First-principles data

formula	symmetry	functional	remark	result
CsP3O8	P-3	r2SCAN	-	unit cell volume 166.2 Å³; number of formula units Z 1
Pb2ThO4	P4/nmm	r2SCAN+U	-	unit cell volume (14 atoms) 257.6 Å³
epsilon-dititanium nitride	-	SG4	-	unit cell volume (Z = 2) 72.30 Å³
LiNiNpS3	P21/m, No. 11	r2SCAN	-	unit cell volume 257.5 Å³; number of formula units Z 2
Fe2CoNi2	I4mm, No. 107	EAM (force field)	doubtful: it relaxed to a cell whose proportions differ from the given one's by over 8%	unit cell volume 114.0 Å³; number of atoms in the cell 10
Sb3AsO4F4	P1, No. 1	rVV10	-	unit cell volume 201.4 Å³; number of formula units Z 1
Ba4CoCuSi6	Fmm2	r2SCAN	-	unit cell volume 1206 Å³; number of formula units Z 4
GaB3N2P2	Amm2, No. 38	PET-OMat-S (machine-learned potential)	-	unit cell volume 170.2 Å³; number of atoms in the cell 16
LuInO3	Imma, No. 74	PBEsol	-	unit cell volume 262.0 Å³; number of atoms in the cell 20; volume per atom 13.10 Å³
C12H12I4CuN2	P-1, No. 2	rVV10	-	unit cell volume 423.8 Å³; number of formula units Z 1
Ag2Cu3CoSn2	Pm, No. 6	r2SCAN	-	unit cell volume 122.8 Å³; number of formula units Z 1
ZrIn3	I4/mmm, No. 139	r2SCAN+SOC	-	unit cell volume (Z = 2) 178.8 Å³
KZn(HPO4)(H2PO4)·H2O	P-1	r2SCAN	-	unit cell volume (Z = 2) 404.3 Å³; volume per atom 11.23 Å³
Cd(OH)Br	P-3m1	r2SCAN	-	unit cell volume (8 atoms) 137.4 Å³
BaSrZn3O5	Amm2, No. 38	LDA	-	unit cell volume 281.5 Å³; number of atoms in the cell 20
Bi2O2Se	I4/mmm	optB86b-vdW	-	unit cell volume (Z = 2) 186.7 Å³; volume per atom 18.67 Å³
Zr4Ir7Ge6	Im-3m, No. 229	PET-OMat-S (machine-learned potential)	-	unit cell volume (Z = 2) 558.6 Å³
SrAg4	Fmmm, No. 69	MACE-MPA-0 (machine-learned potential)	-	unit cell volume (20 atoms) 485.1 Å³
WMoGeSi3	P4mm, No. 99	LDA	-	unit cell volume 81.34 Å³; number of formula units Z 1; volume per atom 13.56 Å³
In3GaP2Sb2	Cm	r2SCAN	-	unit cell volume 458.1 Å³; number of formula units Z 2
Li2ThBr6	P-31m	optB88-vdW	-	unit cell volume 265.2 Å³; number of atoms in the cell 9
NaBa3N	P63/mmc	r2SCAN	-	unit cell volume 439.4 Å³; number of formula units Z 2
Li3BiTe4	I4/mmm	PBEsol	-	unit cell volume 418.8 Å³; number of formula units Z 2
LaScBr3Cl3	R3	PBE	-	unit cell volume (hexagonal axes, 24 atoms) 926.2 Å³